| Compound | Symmetry | System | measured | Method | Remark | Theoretical band gap [eV] |
|---|---|---|---|---|---|---|
| (010)-oriented Hf<sub>3</sub>Rh<sub>2</sub>CuGaAl<sub>2</sub> surface | Amm2 | 18.5-Å-thick slab | - | DFT-LDA | - | 0.00 |
| K<sub>2</sub>SrTh<sub>2</sub>Mo<sub>6</sub>O<sub>24</sub> | P-1 | - | - | HSE06 hybrid DFT | - | 4.02 |
| La<sub>3</sub>Rh<sub>4</sub>In<sub>2</sub> | C2/m | - | - | r2SCAN meta-GGA | - | 0.00 |
| C<sub>2</sub>H<sub>7</sub>N<sub>4</sub>O<sub>5</sub>PZn | P2<sub>1</sub>/c | - | - | HSE06 hybrid DFT | - | 6.19 |
| K<sub>3</sub>SmTm<sub>2</sub>S<sub>6</sub> | C2/m | - | - | HSE06 hybrid DFT | 4f levels left out | 3.22 |
| Cd<sub>3</sub>MnS<sub>4</sub> | P-43m | - | - | HSE06 hybrid DFT | - | 2.32 |
| Zr<sub>4</sub>C | Pm-3m | - | - | WC | - | 0.00 |
| K<sub>4</sub>Tm<sub>3</sub>ScSe<sub>8</sub> | R-3m | - | - | r2SCAN+rVV10 | 4f levels left out | 2.05 |
| γ2-CoZn<sub>13</sub> | - | - | - | GGA-PBEsol | - | 0.00 |
| PbSn<sub>2</sub>Te<sub>3</sub> | Cmc2<sub>1</sub> | - | - | r2SCAN+rVV10 | - | 0.54 |
| Na<sub>2</sub>ZnSi<sub>3</sub>O<sub>8</sub> | P2<sub>1</sub> | - | - | HSE06 hybrid DFT | - | 5.86 |
| La<sub>3</sub>CdO | Pm-3m | at the lattice parameters of La<sub>3</sub>ZnO | - | MVS | - | 0.00 |
| InGaAlN<sub>3</sub> | I4mm | - | - | r2SCAN-L | - | 0.31 |
| Na<sub>2</sub>BiAcF<sub>8</sub> | Pmmm | - | - | HSE06 hybrid DFT | - | 6.18 |
| BiIn<sub>3</sub>Te<sub>4</sub> | Immm | - | - | HSE06 hybrid DFT | - | 0.00 |
| zinc-blende AlN | - | +3% biaxial strain parallel to (001), zero out-of-plane strain | unstrained AlN (zinc blende, F-43m): band gap 5.34 eV (indirect) | HSE06 hybrid DFT | - | 4.41 |
| (10-10)-oriented Rh<sub>7</sub>Ni<sub>2</sub> surface | P-31m | 7.9-Å-thick slab | - | r2SCAN meta-GGA | - | 0.00 |
| NbRuSi | P-62m | at the lattice parameters of HfRuSi | unstrained NbRuSi (TiFeSi type, oI36, Ima2): band gap 0 eV (a metal, no gap) | HSE06 hybrid DFT | - | 0.00 |
| TlHgIBr<sub>2</sub> | P2<sub>1</sub>/m | - | - | HSE06 hybrid DFT | - | 2.92 |
| TlEr<sub>3</sub>Te<sub>2</sub> | Immm | - | - | HSE06 hybrid DFT | 4f levels left out | 0.00 |
| C<sub>16</sub>H<sub>20</sub>O<sub>2</sub> | P-1 | - | - | r2SCAN+rVV10 | - | 3.08 |
| ordered AlP<sub>0.5</sub>Sb<sub>0.5</sub> | R3m | pressure: 2 GPa | - | HSE06 hybrid DFT | - | 0.90 |
| La2NiZrO6 | R-3 | on the lattice of La2NiTiO6 | - | HSE06 hybrid DFT | - | 4.80 |
| LiCo2Si | Fm-3m | - | - | DFT-LDA | - | 0.00 |
| RuIBr2 | Amm2 | - | - | HSE06 hybrid DFT | - | 0.65 |
| PbO | P4/nmm | - | band gap 1.96 eV (α, direct) | B3LYP | it relaxed far from the starting structure | 3.10 |
| Rb<sub>5</sub>KCl<sub>6</sub> | C2/m | - | - | HSE06 hybrid DFT | - | 6.38 |
| BaPdO<sub>3</sub> | P6<sub>3</sub>22 | at the lattice parameters of CaPdO<sub>3</sub> | - | HSE06 hybrid DFT | - | 3.43 |
| Al<sub>5</sub>As<sub>3</sub>S<sub>3</sub> | I2<sub>1</sub>2<sub>1</sub>2<sub>1</sub> | - | - | HSE06 hybrid DFT | - | 2.57 |
| GaAlNAs | R3m | +1.2% shear, axes [0001] and [11-20] | - | AM05 | - | 0.00 |
| C16H14CdO7 | P-1 | - | - | HSE06 hybrid DFT | - | 3.69 |
| Al<sub>3</sub>NPAs | P3m1 | pressure: 16 GPa | - | GGA-PBEsol | - | 0.00 |